Within the study of adsorption in HSE06 (starting from r²SCAN's structures), the NaSnF5 (100) surface (C2/c) is found to have a CO adsorption energy (HSE06) of -0.173 eV.
the monoclinic indium orthovanadate (110) surface (C2/m) was studied in the study of adsorption in HSE06 (starting from r²SCAN+rVV10's structures), where its CO adsorption energy (HSE06) equals -0.25 eV.